DFT results

orthorhombic BaTa6O16 (No. 38) by DFT-HSE06 -> volume per atom 13 Å³ per atom
trigonal AlAu (No. 164), 2 + 2 superlattice by CHGNet 0.3.0 (machine-learned potential) -> volume per atom 18 Å³ per atom